First-principles data

## CaAu2GaAl (space group P4/nmm)
r2SCAN results
energy above the convex hull: 0.0 meV per atom
cohesive energy of the solid: 3.73 eV per atom
D(E_F): 0.39 per eV per atom
band-structure Sommerfeld coefficient γ_band: 4.60 mJ/(mol K²)
mass per unit volume: 8.74 g/cm3
formation energy with SOC: -0.682 eV per atom

## Na3AgU2S6 (space group C2/m)
r2SCAN results
energy above the convex hull: 7 meV per atom
cohesive energy of the solid: 4.42 eV per atom
D(E_F): 0.15 per eV per atom
band-structure Sommerfeld coefficient γ_band: 4.2 mJ/(mol K²)
mass per unit volume: 5.16 g/cm3
formation energy with SOC: -1.536 eV per atom